Simulation summary

With DFT (r2SCAN), we obtain for WMoO6 in R3m a NLO coefficient d_powder of 32.2 pm/V, a largest second-harmonic generation d coefficient for all-parallel polarisations of 43.0 pm/V and a Miller's ratio of 0.445 pm/V.
With DFT (r2SCAN), we obtain for MgCaSrBaSi₂O₈ in P3m1 a NLO coefficient d_powder of 0.16 pm/V, a largest second-harmonic generation d coefficient for all-parallel polarisations of 0.22 pm/V and a Miller's ratio of 0.015 pm/V.
With DFT (r2SCAN), we obtain for SnHgBaS₄ in Ama2 a NLO coefficient d_powder of 8.32 pm/V, a largest second-harmonic generation d coefficient for all-parallel polarisations of 12.1 pm/V and a Miller's ratio of 0.100 pm/V.
Calculations on CuBO₂ in I4̄2d with DFT (r2SCAN) yield a NLO coefficient d_powder of 1.67 pm/V, a largest second-harmonic generation d coefficient for all-parallel polarisations of 2.28 pm/V and a Miller's ratio of 0.046 pm/V.
With DFT (r2SCAN), we obtain for C₄H₄Li₂O₆ in Cc a NLO coefficient d_powder of 0.97 pm/V, a largest second-harmonic generation d coefficient for all-parallel polarisations of 1.99 pm/V and a Miller's ratio of 0.330 pm/V.
With DFT (r2SCAN), we obtain for RbGe₃TaO₉ in P6̄c2 a NLO coefficient d_powder of 0.10 pm/V, a largest second-harmonic generation d coefficient for all-parallel polarisations of 0.14 pm/V and a Miller's ratio of 0.012 pm/V.
Calculations on Mg₂AsPO₇ in Cm with DFT (r2SCAN) yield a NLO coefficient d_powder of 0.32 pm/V, a largest second-harmonic generation d coefficient for all-parallel polarisations of 0.45 pm/V and a Miller's ratio of 0.055 pm/V.
With DFT (r2SCAN), we obtain for Ta₂MgO₆ in P321 a NLO coefficient d_powder of 0.28 pm/V, a largest second-harmonic generation d coefficient for all-parallel polarisations of 0.41 pm/V and a Miller's ratio of 0.005 pm/V.